formula; space group; theory; unit cell volume (Z = 1) [Å³]
Ag3SO4F; No. 215; hybrid DFT (HSE06); 128.5